First-principles data

Formula	Symmetry	Theory	Peak n-type ZT at 300 K with the calculated lattice thermal conductivity
indium sulfide (In2S3)	R-3c	derived from AMSET without the carriers' screening of phonons (r2SCAN's bands fitted to HSE06's, with spin-orbit coupling), and from the phonons' Boltzmann equation (r2SCAN)	0.02